[r2SCAN] Pb15Zr16ReO48 [Cm]: B0 = 110 GPa
[r2SCAN] hexagonal BCSc [P6₃/mmc, no. 194]: B0 = 231 GPa
[r²SCAN+U] ZnNiF5 [P21/c]: B0 = 70 GPa
[PET-OMat-S+D3(BJ) (machine-learned potential)] cubic BiCaNa [F4̄3m, no. 216]: B0 = 25 GPa
[PBEsol] orthorhombic AlBGaSb₃ [C222₁, no. 20]: B0 = 65 GPa
[r2SCAN] Ni2MnSe4 [C2/m]: B0 = 66 GPa
[r2SCAN] monoclinic Pd₄Pt₅Rh₂ [C2/m, no. 12]: B0 = 224 GPa
[r2SCAN] tetragonal Au₇Mn [I4/mmm, no. 139]: B0 = 147 GPa
[r2SCAN] CuV2O6 [Pbcn]: B0 = 60 GPa
[r2SCAN] orthorhombic MgRu₆Zr₅ [Immm, no. 71]: B0 = 185 GPa
[r2SCAN] rhombohedral InPd₄Sc₃ [R3̄m, no. 166]: B0 = 124 GPa
[r2SCAN] monoclinic S₇Ta₁₂ [P2/c, no. 13]: B0 = 123 GPa
[r²SCAN+rVV10] orthorhombic GeTe₄Zr [Cmc2₁, no. 36]: B0 = 28 GPa
[r2SCAN] orthorhombic CuPS [Pbcn, no. 60]: B0 = 88 GPa
[r2SCAN] orthorhombic Ca₂InZn₅ [Cmcm, no. 63]: B0 = 56 GPa
[r²SCAN+rVV10] cubic ordered AlSb₀.₂₅As₀.₇₅ [P4̄3m, no. 215]: B0 = 71 GPa
[r2SCAN] rhombohedral AlCrGa₂Ru₄ [R3̄m, no. 166]: B0 = 220 GPa
[r2SCAN] hexagonal N₃Ti₄Zn [P6₃/mmc, no. 194]: B0 = 201 GPa
[r2SCAN] BaSr4In [P4/mmm]: B0 = 14 GPa
[r²SCAN+U] monoclinic MnO₅Ti₂ [Cc, no. 9]: B0 = 174 GPa
[PBEsol] SrLaPd2P2 [P-3m1]: B0 = 95 GPa
[r2SCAN] tetragonal Ag₃IrY₄ [P4/mmm, no. 123]: B0 = 84 GPa
[r2SCAN] orthorhombic B₃V₂ [Cmcm, no. 63]: B0 = 294 GPa
[AM05, Reuss's bound, as under hydrostatic pressure] tetragonal zircon BiO₄V [I4₁/amd, no. 141]: B0 = 110 GPa; vs experimental value: BiO4V (C2/c): bulk modulus = 150 GPa
[r²SCAN+rVV10] monoclinic Te₃Zr₂ [C2/m, no. 12]: B0 = 56 GPa
[r2SCAN] wurtzite InN: B0 = 140 GPa; vs experimental value: bulk modulus = 126 GPa (wurtzite)
[optPBE-vdW] tetragonal Cu₃PSe₄ [I4̄2m, no. 121]: B0 = 60 GPa
[MACE-MPA-0 (machine-learned potential)] tetragonal AsInPPd₅Y [P4mm, no. 99]: B0 = 110 GPa
[r²SCAN+U] triclinic AlO₈TiW₂ [P1̄, no. 2]: B0 = 232 GPa
[r2SCAN] hexagonal Ge₂Mg₄PtRh [P6̄m2, no. 187]: B0 = 99 GPa
[r2SCAN] YRhGa2 [Cmcm]: B0 = 107 GPa
[r2SCAN] Sc4Hf3O12 [P-1]: B0 = 196 GPa